Computed values

Within DFT-r2SCAN, Fe₀.₈₂Ga₀.₀₆B₀.₁₂ amorphous alloy (remark: a learned potential made the glass; this method failed its lab check) is found to have a vibrational thermal conductivity κ_vib (300 K) of 0.93 W/m-K.
Within DFT-r2SCAN, Co₀.₅Nb₀.₂Ni₀.₁₅Si₀.₁₅ amorphous alloy (remark: a learned potential made the glass; some cells are partly ordered; this method failed its lab check) is found to have a vibrational thermal conductivity κ_vib (300 K) of 0.81 W/m-K.